Crystal & Symmetry & Theory & Remark & Ratio of bulk to shear moduli (K/G) & Speed of longitudinal sound waves [km s⁻¹] & Shear-wave speed c$_{s}$ [km s⁻¹] & Average sound speed v$_{avg}$ [km s⁻¹] & Debye temperature (Θ$_{D}$) [K] & Minimum lattice thermal conductivity κ$_{min}$ [W/m·K] \\
\hline
Zr$_{4}$FeRh & P4/mcc & r²SCAN & metallic, and in good metals electrons carry most of the heat & 4.28 & 4.56 & 1.92 & 2.18 & 241 & 0.65 \\
Tl4S3 & P21/c & r2SCAN+rVV10 & - & 2.72 & 2.31 & 1.15 & 1.29 & 126 & 0.28 \\
LaPt$_{4}$Ga & Cmmm & r²SCAN & metallic, and in good metals electrons carry most of the heat & 3.28 & 4.04 & 1.88 & 2.12 & 239 & 0.62 \\
sodium hydrogen phosphoramidate & P6$_{3}$ & r²SCAN & - & 1.49 & 6.02 & 3.58 & 3.97 & 558 & 1.6 \\
Mn$_{14}$FeCo & P4/mmm & r²SCAN & metallic, and in good metals electrons carry most of the heat & 1.25 & 4.72 & 2.93 & 3.23 & 402 & 1.0 \\
LaScAgZn & F$\bar{4}$3m & r²SCAN & metallic, and in good metals electrons carry most of the heat & 3.27 & 3.80 & 1.77 & 1.99 & 207 & 0.50 \\
MnIr$_{4}$Al$_{3}$ & I4/mmm & r²SCAN & metallic, and in good metals electrons carry most of the heat & 1.84 & 5.51 & 3.09 & 3.44 & 430 & 1.1 \\
Sr5Si2N6 & C2/c & r²SCAN & - & 2.15 & 5.71 & 3.06 & 3.42 & 399 & 1.0 \\